{"compound": "EuHBr", "space_group": "P4/nmm", "method": "r²SCAN", "vibrational Helmholtz free energy at 50 K [meV atom⁻¹]": 64, "vibrational Helmholtz free energy at 100 K [meV atom⁻¹]": 59, "vibrational Helmholtz free energy at 200 K [meV atom⁻¹]": 38, "vibrational Helmholtz free energy at 298 K [meV atom⁻¹]": 10, "vibrational Helmholtz free energy at 600 K [meV atom⁻¹]": -114, "vibrational Helmholtz free energy at 1000 K [meV atom⁻¹]": -332}
{"compound": "NH₄VO(PO₄)·H₂O", "space_group": "P2₁", "method": "r²SCAN+U+rVV10", "vibrational Helmholtz free energy at 50 K [meV atom⁻¹]": 183, "vibrational Helmholtz free energy at 100 K [meV atom⁻¹]": 182, "vibrational Helmholtz free energy at 200 K [meV atom⁻¹]": 176, "vibrational Helmholtz free energy at 298 K [meV atom⁻¹]": 166, "vibrational Helmholtz free energy at 600 K [meV atom⁻¹]": 110}
{"compound": "Sr₆CdHf(BO₃)₆", "space_group": "R3̄", "method": "r²SCAN", "vibrational Helmholtz free energy at 50 K [meV atom⁻¹]": 86, "vibrational Helmholtz free energy at 100 K [meV atom⁻¹]": 84, "vibrational Helmholtz free energy at 200 K [meV atom⁻¹]": 74, "vibrational Helmholtz free energy at 298 K [meV atom⁻¹]": 56, "vibrational Helmholtz free energy at 600 K [meV atom⁻¹]": -29, "vibrational Helmholtz free energy at 1000 K [meV atom⁻¹]": -194}
{"compound": "weberite-type Na₂NiInF₇", "space_group": "Pnma", "method": "r²SCAN+U", "vibrational Helmholtz free energy at 50 K [meV atom⁻¹]": 47, "vibrational Helmholtz free energy at 100 K [meV atom⁻¹]": 45, "vibrational Helmholtz free energy at 200 K [meV atom⁻¹]": 32, "vibrational Helmholtz free energy at 298 K [meV atom⁻¹]": 10, "vibrational Helmholtz free energy at 600 K [meV atom⁻¹]": -98, "vibrational Helmholtz free energy at 1000 K [meV atom⁻¹]": -298}
{"compound": "Ba₂Ag(BO₃)₂", "space_group": "C2/m", "method": "r²SCAN", "vibrational Helmholtz free energy at 50 K [meV atom⁻¹]": 79, "vibrational Helmholtz free energy at 100 K [meV atom⁻¹]": 77, "vibrational Helmholtz free energy at 200 K [meV atom⁻¹]": 65, "vibrational Helmholtz free energy at 298 K [meV atom⁻¹]": 45, "vibrational Helmholtz free energy at 600 K [meV atom⁻¹]": -49, "vibrational Helmholtz free energy at 1000 K [meV atom⁻¹]": -226}
{"compound": "MgCdSe2", "space_group": "I-42d", "method": "r²SCAN+rVV10", "vibrational Helmholtz free energy at 50 K [meV atom⁻¹]": 28, "vibrational Helmholtz free energy at 100 K [meV atom⁻¹]": 23, "vibrational Helmholtz free energy at 200 K [meV atom⁻¹]": 0.0, "vibrational Helmholtz free energy at 298 K [meV atom⁻¹]": -34, "vibrational Helmholtz free energy at 600 K [meV atom⁻¹]": -181, "vibrational Helmholtz free energy at 1000 K [meV atom⁻¹]": -434}
{"compound": "PbCu(SO4)(OH)2", "space_group": "P21/m", "method": "r²SCAN+rVV10", "vibrational Helmholtz free energy at 50 K [meV atom⁻¹]": 120, "vibrational Helmholtz free energy at 100 K [meV atom⁻¹]": 118, "vibrational Helmholtz free energy at 200 K [meV atom⁻¹]": 108, "vibrational Helmholtz free energy at 298 K [meV atom⁻¹]": 91, "vibrational Helmholtz free energy at 600 K [meV atom⁻¹]": 11, "vibrational Helmholtz free energy at 1000 K [meV atom⁻¹]": -143}
{"compound": "CrNb2S6", "space_group": "C2/m", "method": "r²SCAN+rVV10", "vibrational Helmholtz free energy at 50 K [meV atom⁻¹]": 43, "vibrational Helmholtz free energy at 100 K [meV atom⁻¹]": 41, "vibrational Helmholtz free energy at 200 K [meV atom⁻¹]": 27, "vibrational Helmholtz free energy at 298 K [meV atom⁻¹]": 4, "vibrational Helmholtz free energy at 600 K [meV atom⁻¹]": -108, "vibrational Helmholtz free energy at 1000 K [meV atom⁻¹]": -314}
{"compound": "Sr₂Bi₂O₇", "space_group": "Imma", "method": "r²SCAN", "vibrational Helmholtz free energy at 50 K [meV atom⁻¹]": 54, "vibrational Helmholtz free energy at 100 K [meV atom⁻¹]": 52, "vibrational Helmholtz free energy at 200 K [meV atom⁻¹]": 39, "vibrational Helmholtz free energy at 298 K [meV atom⁻¹]": 18, "vibrational Helmholtz free energy at 600 K [meV atom⁻¹]": -85, "vibrational Helmholtz free energy at 1000 K [meV atom⁻¹]": -279}
{"compound": "SrCaZnBi₂", "space_group": "Cmc2₁", "method": "r²SCAN+rVV10", "vibrational Helmholtz free energy at 50 K [meV atom⁻¹]": 18, "vibrational Helmholtz free energy at 100 K [meV atom⁻¹]": 11, "vibrational Helmholtz free energy at 200 K [meV atom⁻¹]": -19, "vibrational Helmholtz free energy at 298 K [meV atom⁻¹]": -60, "vibrational Helmholtz free energy at 600 K [meV atom⁻¹]": -231, "vibrational Helmholtz free energy at 1000 K [meV atom⁻¹]": -518}
{"compound": "YMnS₃", "space_group": "Pnma", "method": "r²SCAN", "vibrational Helmholtz free energy at 50 K [meV atom⁻¹]": 37, "vibrational Helmholtz free energy at 100 K [meV atom⁻¹]": 34, "vibrational Helmholtz free energy at 200 K [meV atom⁻¹]": 18, "vibrational Helmholtz free energy at 298 K [meV atom⁻¹]": -7, "vibrational Helmholtz free energy at 600 K [meV atom⁻¹]": -129, "vibrational Helmholtz free energy at 1000 K [meV atom⁻¹]": -348}
{"compound": "Na₆Pb₃P₄S₁₆", "space_group": "R3m", "method": "r²SCAN", "vibrational Helmholtz free energy at 50 K [meV atom⁻¹]": 39, "vibrational Helmholtz free energy at 100 K [meV atom⁻¹]": 34, "vibrational Helmholtz free energy at 200 K [meV atom⁻¹]": 15, "vibrational Helmholtz free energy at 298 K [meV atom⁻¹]": -15, "vibrational Helmholtz free energy at 600 K [meV atom⁻¹]": -146, "vibrational Helmholtz free energy at 1000 K [meV atom⁻¹]": -379}